Calculated properties

Ba2CaLaS4 (P2/m) by r²SCAN+rVV10 -> unit cell volume 222.9 Å³, number of atoms in the cell 8